Interstitial P in NiPt3Si4 (space group P21/m) was studied in r²SCAN, where its lattice volume expansion due to a single phosphorus interstitial equals 20.1 Å³ and its change in the cell's net magnetic moment due to a single phosphorus interstitial equals 0.00 μ_B.